rev-vdW-DF2 gives InAl5N5Sb [P3m1] a unit-cell volume of 162.6 Å³, a number of formula units Z of 1 and a volume per atom of 13.55 Å³. r²SCAN+rVV10 gives Sc7In3S12 [Cm] a conventional cell volume (44 atoms) of 997.5 Å³. r²SCAN+U gives VMoO5F [P-1] a volume of the unit cell of 407.7 Å³ and a number of formula units Z of 4. r²SCAN gives UCuSn [P63/mmc] a unit cell volume (6 atoms) of 136.3 Å³ and a volume per atom of 22.71 Å³. LDA gives Zn3In2S6 [P3m1] a volume of the unit cell of 225.5 Å³, a number of formula units Z of 1 and a volume per atom of 20.50 Å³. r²SCAN+rVV10 predicts that HgPuSnCl6 [P312] has a cell volume of 274.1 Å³ and a number of atoms in the cell of 9. r²SCAN gives Nb2WB2 [Cmmm] a volume of the unit cell of 123.2 Å³ and a number of formula units Z of 2. r²SCAN predicts that CaPdF6 [R-3m] has a volume of the unit cell (hexagonal axes, Z = 3) of 292.6 Å³. GGA-PBEsol gives CeO2 [P42/mnm] a cell volume V of 93.24 Å³, a number of formula units Z of 2 and a volume per atom of 15.54 Å³. LDA gives CuAu-ordered Ga2PAs [P-4m2] a unit cell volume of 84.36 Å³, a number of atoms in the cell of 4 and a volume per atom of 21.09 Å³. r²SCAN gives TlCdBiCl6 [P312] a unit cell volume of 290.9 Å³, a number of formula units Z of 1 and a volume per atom of 32.32 Å³. r²SCAN+rVV10 predicts that TaOsAs [Pnma] has a volume of the conventional unit cell (12 atoms) of 183.5 Å³.